[PBEsol] BrH2K3 (P-3m1): wavenumber of the lowest-lying optical phonon at the Brillouin zone centre (negative if imaginary) = 60.20 cm⁻¹, orientationally averaged electronic relative permittivity ε_r,∞ = 2.783, n_avg (long-wavelength limit, mean over directions) = 1.668, birefringence n_∥ − n_⊥ relative to the optic axis = 0.002
[r2SCAN] Br5ClHfRb2 (I4mm) (remark: doubtful): m_e* = 1.41 m₀
[PBEsol on HSE06 bands with spin–orbit coupling] GeSi2 (I-4m2): directionally averaged electron mobility at 300 K = 1202 cm²/(V s), c-axis electron mobility μ_n (300 K) = 723.7 cm²/(V s), μ_e along the stress axis at 300 K = 723.7 cm²/(V s), direction-averaged hole drift mobility at 300 K = 1240 cm²/(V s), μ_h (⊥ c, 300 K) = 1243 cm²/(V s), hole mobility μ_h along [001] at 300 K = 1233 cm²/(V s)
[r²SCAN+rVV10] FrK4H5 (C2/m): m_e* = 0.59 m₀
[r²SCAN+rVV10] Br6Cu2Mo (R-3), on the lattice of Cu2MoCl6: magnetic moment per atom = 0.2 Bohr magnetons per atom
[r²SCAN+rVV10 with HSE06 band edges] tetragonal tin monoxide (001)/trigonal tin diselenide (0001) heterojunction: E_v(film) - E_v(substrate) = 1.22 eV, E_c(film) - E_c(substrate) = 0.20 eV
[r²SCAN+rVV10] AgF2O2 (C2/m): m_e* = 3.90 m₀
[r2SCAN] Ba2RhZn (P21/m): unscreened plasma frequency = 2.62 eV, rms Fermi velocity ⟨v_F²⟩^(1/2) = 4.22 ×10⁵ m/s, ρ·λ = 32.3 ×10⁻¹⁶ Ω m², lowest free-carrier plasma energy = 2.19 eV, maximum plasma frequency = 2.85 eV, resistivity × MFP along the best axis = 27.7 ×10⁻¹⁶ Ω m²
[LMBJ] gallium sesquioxide (Ga2O3) (P63/mmc), neutral F at an interstitial site (F(i)), 40-atom cell: net spin magnetisation per cell = 1 Bohr magnetons, maximum local spin moment = 0.754 Bohr magnetons
[r2SCAN] lanthanum chloride molybdate (LaMoO4Cl) (C2/m): average Bader charge of La = 2.27 e, average Bader charge of Mo = 2.75 e, average Bader charge of O = -1.07 e, average Bader charge of Cl = -0.74 e
[r²SCAN with HSE06 band edges] As4Ga4SZn (R3m), Mg incorporated on the Ga sublattice (MgGa), site 3a at 0 0 0.4, in the growth that favours it most: formation energy (charge 0, Fermi level at VBM) = 0.98 eV, formation energy (charge -1, Fermi level at VBM) = 1.01 eV
[r2SCAN] As2Ba4Br (R-3m), (0001) surface (remark: on (0001), N next to Ba, H to As and Ba): dissociative adsorption barrier of gas-phase NH3 (r2SCAN) = 0.42 eV, energy barrier for NH3 dissociation from the molecularly adsorbed state (r²SCAN) = 1.00 eV, NH3 dissociation TS energy (r2SCAN) = 0.42 eV
[PBEsol] CuGePTe (R3m): wavenumber of the lowest-lying optical phonon at the Brillouin zone centre (negative if imaginary) = 50.44 cm⁻¹
[r²SCAN+rVV10] Ba2LaAlS5 (Cmc21) (remark: without LO-TO splitting): maximum zone-center phonon frequency (no LO-TO splitting) = 500 cm⁻¹
[HSE06] CoSi2TaZr (I-4m2): calculated energy band gap = 0.0 eV
[r2SCAN] Br2O5Sb4 (P21/c): formation enthalpy = -1.3 eV atom⁻¹
[HSE06] AgAl2CuSe4 (I-42m), (102) surface, Se termination above AgCuAl2Se2, from the bulk band edges: valence band maximum below the vacuum level = 5.9 eV
[r2SCAN] Cu2GaS3 (Cc): Cu 3d partial density of states at the Fermi level per eV per Cu atom = 0.65, Ga 4s partial density of states at the Fermi level per eV per Ga atom = 0.009, Ga 4p partial density of states at the Fermi level per eV per Ga atom = 0.040, S 3p partial density of states at the Fermi level per eV per S atom = 0.50
[r2SCAN] Ir5NiRu4 (P4/mmm): real permittivity ε′ at 633 nm = -22, dielectric loss factor ε″ at 633 nm wavelength = 41
[HSE06] ordered SiTe0.5Se1.5 (Cm): calculated minimum vertical gap between the valence and conduction bands = 2.21 eV, bandgap calculated with spin–orbit coupling (SOC) = 2.06 eV, calculated direct gap E_g,dir with spin-orbit coupling included = 2.21 eV
[r²SCAN+U] Al2La3O9V (C2/m): effective mass of holes in a direction inclined at 12° to [10−1] = 7.4 m₀, hole effective mass at 23° from the normal to the ab plane = 23 m₀, hole effective mass along b = 23 m₀
[PBEsol] Cu4LiNb (F-43m): calculated energy band gap = 0.0 eV
[LDA] AgF2H (R-3m), +2% biaxial strain in the (0001) plane: volume per atom = 13 Å³ per atom
[PET-OMat-S (machine-learned potential)] C2GaPbSc4 (P-6m2): Hill-averaged shear modulus G_H = 54.62 GPa, Young's modulus (Voigt–Reuss–Hill average) = 134.5 GPa, elastic modulus C11 = 178.1 GPa, elastic modulus C12 = 55.88 GPa, elastic modulus C13 = 29.29 GPa, elastic modulus C33 = 169.2 GPa